First-principles data

monoclinic Hg3Se2S (Cc, monoclinic) by r2SCAN+rVV10 → total DOS at the Fermi energy calculated with SOC 0.002 per eV per atom
ScPtCu2 (Pmmn) by r²SCAN → total DOS at the Fermi energy calculated with SOC 0.41 per eV per atom, cohesive energy per atom with spin-orbit coupling (SOC) 4.84 eV atom⁻¹
Y6AuTe3S2 (C2/m) by r2SCAN+rVV10 → total DOS at the Fermi energy calculated with SOC 0.36 per eV per atom
hexagonal intermetallic LaSn3 (P6_3/mmc, hexagonal) by r²SCAN → total DOS at the Fermi energy calculated with SOC 0.55 per eV per atom